Computed values

When PbBaRaO4 (P4/mmm) is calculated with r²SCAN, the total magnetic moment per atom is 0.0 μB/atom.

When lithium thioantimonate(III) (Li3SbS3) (Pna2_1) is calculated with r²SCAN, the total magnetic moment per atom is 0.0 μB/atom.

When MnGa2 (P4/mmm) is calculated with GGA-PBE, the total magnetic moment per atom is 0.0 μB/atom.

When UNiAs (P63/mmc) is calculated with r²SCAN, the total magnetic moment per atom is 0.9 μB/atom.

We ran r²SCAN on rock-salt CrN (Fm-3m) and found that its total magnetic moment per atom is 0.0 μB/atom.

We ran r²SCAN on Pt2NdSi2 (P4/nmm) (remark: 4f moments left out) and found that its total magnetic moment per atom is 0.0 μB/atom.

When Lu2NaHF6 (P3) is calculated with HSE, the total magnetic moment per atom is 0.0 μB/atom.

We ran GGA-PBE on barium calcium tungsten oxide (Ba2CaWO6) (I4/m) and found that its total magnetic moment per atom is 0.0 μB/atom.

We ran r²SCAN on BiRbF4 (R-3m) and found that its total magnetic moment per atom is 0.0 μB/atom.

When Li2Mn3Sb2O12 (R-3) is calculated with r²SCAN (remark: the magnetic order is undecided), the total magnetic moment per atom is 0.5 μB/atom.

We ran r²SCAN on CoCs3S3 (Cmcm) and found that its total magnetic moment per atom is 0.0 μB/atom.

We ran r²SCAN on SrPd5P3 (Cmcm) and found that its total magnetic moment per atom is 0.0 μB/atom.

When AgCuF6 (R-3) is calculated with HSE06+D3, the total magnetic moment per atom is 0.0 μB/atom.

When Cu2LaSrO4 (I4/mmm) is calculated with GGA-PBE, the total magnetic moment per atom is 0.0 μB/atom.

We ran r²SCAN on Sb2C6AsF9 (Pm) and found that its total magnetic moment per atom is 0.0 μB/atom.

We ran r²SCAN on Nb4CrTe4 (I4/m) and found that its total magnetic moment per atom is 0.0 μB/atom.

We ran r²SCAN on NbLiSi2 (I4/mmm) and found that its total magnetic moment per atom is 0.0 μB/atom.

We ran HSE on TaBaLiO4 (I-4) and found that its total magnetic moment per atom is 0.0 μB/atom.

We ran GGA-PBE on spinel Cr2CuTe4 and found that its total magnetic moment per atom is 0.8 μB/atom. As measured, it has a saturation moment per atom of 0.71 μB (approximate value).

We ran r²SCAN on Rh4BaO8 (C2/m) and found that its total magnetic moment per atom is 0.0 μB/atom.

We ran r2SCAN+rVV10 on ScLi4H3O2 (R-3m) and found that its total magnetic moment per atom is 0.0 μB/atom.

We ran r²SCAN on Fe2GeO5 (I41/amd) and found that its total magnetic moment per atom is 0.0 μB/atom.

When PdHg2 (P4/mmm) is calculated with r²SCAN, the total magnetic moment per atom is 0.0 μB/atom.

When iron(III) phosphate (FePO4) (C2) is calculated with r²SCAN, the total magnetic moment per atom is 0.0 μB/atom.